First-principles data

1. tetragonal AgAlS2 (101) on top of tetragonal TlInSe2 (211): r2SCAN+rVV10 work of separation 0.719 J/m², shortest distance across 2.45 Å, interface dipole 0.999 eV